[r2SCAN meta-GGA] SrYRh2Zn [Imm2, orthorhombic]: shear modulus = 30.6 GPa, Young's modulus = 82.2 GPa, Poisson ratio = 0.34, density = 7.09 g/cm³, hydrostatic bulk modulus = 85.8 GPa, universal anisotropy index = 0.58
[r2SCAN meta-GGA] Rb4SnO4 [P-1]: shear modulus = 13 GPa, Young's modulus = 34 GPa
[r2SCAN meta-GGA] K3V3O8 [P-3m1]: shear modulus = 37 GPa, Young's modulus = 92 GPa
[r2SCAN meta-GGA] IrPd2In4 [I4/mmm, tetragonal]: shear modulus = 31.6 GPa, Young's modulus = 87.5 GPa, Poisson ratio = 0.39, density = 10.7 g/cm³, hydrostatic bulk modulus = 129 GPa, universal anisotropy index = 3.1
[r2SCAN meta-GGA] CaY2Ir2 [P4/mbm, tetragonal]: shear modulus = 29.2 GPa, Young's modulus = 79.4 GPa, Poisson ratio = 0.36, density = 8.79 g/cm³, hydrostatic bulk modulus = 93.4 GPa, universal anisotropy index = 0.55
[r2SCAN meta-GGA] La3Zn4Ga4 [Immm, orthorhombic]: shear modulus = 43.2 GPa, Young's modulus = 108 GPa, Poisson ratio = 0.25, density = 6.61 g/cm³, hydrostatic bulk modulus = 71.9 GPa, universal anisotropy index = 0.17
[r2SCAN meta-GGA] Sc4In5Al2 [P2/m, monoclinic]: shear modulus = 47.2 GPa, Young's modulus = 117 GPa, Poisson ratio = 0.24, density = 5.66 g/cm³, hydrostatic bulk modulus = 74.0 GPa, universal anisotropy index = 0.35
[r2SCAN meta-GGA] Sm3MnAlS7 [P6_3, hexagonal]: shear modulus = 35.2 GPa, Young's modulus = 89.2 GPa, Poisson ratio = 0.27, density = 4.86 g/cm³, hydrostatic bulk modulus = 63.7 GPa, universal anisotropy index = 0.35
[r2SCAN meta-GGA] MnAuSb2 [Pm, monoclinic]: shear modulus = 23.8 GPa, Young's modulus = 64.2 GPa, Poisson ratio = 0.35, density = 9.36 g/cm³, hydrostatic bulk modulus = 71.0 GPa, universal anisotropy index = 2.1
[DFT (PBEsol)] Ti4NbCN4 [R3m, rhombohedral]: shear modulus = 194 GPa, Young's modulus = 480 GPa
[r2SCAN meta-GGA] CsSbBrF3 [P-1, triclinic]: shear modulus = 7.0 GPa, Young's modulus = 18.2 GPa, Poisson ratio = 0.30, density = 4.35 g/cm³, hydrostatic bulk modulus = 14.9 GPa, universal anisotropy index = 0.61
[r²SCAN+rVV10] Ba4In6O13 [Iba2]: shear modulus = 52 GPa, Young's modulus = 137 GPa
[r2SCAN meta-GGA] Cu2PS3 [Imm2, orthorhombic]: shear modulus = 35.5 GPa, Young's modulus = 92.6 GPa, Poisson ratio = 0.30, density = 4.06 g/cm³, hydrostatic bulk modulus = 77.8 GPa, universal anisotropy index = 1.1
[r2SCAN meta-GGA] Zr2Cu3 [P4/nmm, tetragonal]: shear modulus = 49.0 GPa, Young's modulus = 131 GPa, Poisson ratio = 0.33, density = 7.69 g/cm³, hydrostatic bulk modulus = 129 GPa, universal anisotropy index = 0.59 [observed: Zr2Cu3 (amorphous): Young's modulus = 76 GPa (metallic glass)]
[r2SCAN meta-GGA] Mg4VPd15 [P4/mmm, tetragonal]: shear modulus = 48.4 GPa, Young's modulus = 131 GPa, Poisson ratio = 0.35, density = 9.63 g/cm³, hydrostatic bulk modulus = 150 GPa, universal anisotropy index = 1.6
[r2SCAN meta-GGA] CuPdAsO6 [P-31c, trigonal]: shear modulus = 60.5 GPa, Young's modulus = 162 GPa, Poisson ratio = 0.34, density = 6.32 g/cm³, hydrostatic bulk modulus = 162 GPa, universal anisotropy index = 2.9
[r2SCAN meta-GGA] BiVS2 [P-1, triclinic]: shear modulus = 20.3 GPa, Young's modulus = 55.0 GPa, Poisson ratio = 0.36, density = 6.17 g/cm³, hydrostatic bulk modulus = 59.3 GPa, universal anisotropy index = 6.4
[r²SCAN+rVV10] Rb2PbThSe4 [P2/m, monoclinic]: shear modulus = 20.3 GPa, Young's modulus = 51.4 GPa, Poisson ratio = 0.26, density = 5.83 g/cm³, hydrostatic bulk modulus = 36.2 GPa, universal anisotropy index = 0.92
[r2SCAN meta-GGA] ScCu2Ag [Fm-3m]: shear modulus = 26.0 GPa, Young's modulus = 72.3 GPa, Poisson ratio = 0.39, density = 7.59 g/cm³, hydrostatic bulk modulus = 113 GPa, universal anisotropy index = 11
[r2SCAN meta-GGA] Gd3AlO [Pm-3m, cubic]: shear modulus = 51.5 GPa, Young's modulus = 128 GPa, Poisson ratio = 0.25, density = 7.82 g/cm³, hydrostatic bulk modulus = 84.8 GPa, universal anisotropy index = 0.01
[r2SCAN meta-GGA] ordered Hf1.5Zr0.5Ga [Fmm2, orthorhombic]: shear modulus = 69.6 GPa, Young's modulus = 175 GPa, Poisson ratio = 0.26, density = 10.7 g/cm³, hydrostatic bulk modulus = 122 GPa, universal anisotropy index = 0.33
[r2SCAN meta-GGA] suolunite (Ca2Si2O5(OH)2·H2O): shear modulus = 44.0 GPa, Young's modulus = 108 GPa, Poisson ratio = 0.22, density = 2.72 g/cm³, hydrostatic bulk modulus = 63.8 GPa, universal anisotropy index = 0.18 [observed: density = 2.683 g/cm³ (suolunite)]
[r2SCAN meta-GGA] Y2Pt3InSi4 [P-4m2, tetragonal]: shear modulus = 47.0 GPa, Young's modulus = 127 GPa, Poisson ratio = 0.35, density = 9.17 g/cm³, hydrostatic bulk modulus = 143 GPa, universal anisotropy index = 0.37
[r2SCAN meta-GGA] CaFeIr [Imma]: shear modulus = 50.9 GPa, Young's modulus = 134 GPa, Poisson ratio = 0.31, density = 9.19 g/cm³, hydrostatic bulk modulus = 118 GPa, universal anisotropy index = 0.30
[r2SCAN meta-GGA] ordered CoIn0.5Ga0.5 [P4/mmm, tetragonal]: shear modulus = 70.4 GPa, Young's modulus = 180 GPa, Poisson ratio = 0.28, density = 9.29 g/cm³, hydrostatic bulk modulus = 133 GPa, universal anisotropy index = 0.64
[r2SCAN meta-GGA] O3-type NaCrS2: shear modulus = 43.5 GPa, Young's modulus = 107 GPa, Poisson ratio = 0.23, density = 3.23 g/cm³, hydrostatic bulk modulus = 64.6 GPa, universal anisotropy index = 0.55 [observed: density = 3.3 g/cm³ (caswellsilverite, calculated from cell, X-ray)]
[r²SCAN+rVV10] Ag2ZnI4 [Pmn2_1, orthorhombic]: shear modulus = 6.2 GPa, Young's modulus = 16.8 GPa, Poisson ratio = 0.35, density = 5.38 g/cm³, hydrostatic bulk modulus = 18.1 GPa, universal anisotropy index = 0.56
[r2SCAN meta-GGA] orthorhombic perovskite BaPbO3: shear modulus = 40 GPa, Young's modulus = 109 GPa
[r2SCAN meta-GGA] Li2NiSn2 [I41/amd]: shear modulus = 34 GPa, Young's modulus = 85 GPa
[r2SCAN meta-GGA] Ca2Pt3Al9 [Cmcm]: shear modulus = 85.7 GPa, Young's modulus = 207 GPa, Poisson ratio = 0.21, density = 6.36 g/cm³, hydrostatic bulk modulus = 116 GPa, universal anisotropy index = 0.05
[r²SCAN+rVV10] Sr6Se5S [C2/m]: shear modulus = 31.7 GPa, Young's modulus = 77.8 GPa, Poisson ratio = 0.23, density = 4.41 g/cm³, hydrostatic bulk modulus = 47.8 GPa, universal anisotropy index = 0.66
[r2SCAN meta-GGA] Cd3(BO3)2 [P-1, triclinic]: shear modulus = 31.5 GPa, Young's modulus = 86.3 GPa, Poisson ratio = 0.37, density = 5.61 g/cm³, hydrostatic bulk modulus = 105 GPa, universal anisotropy index = 0.49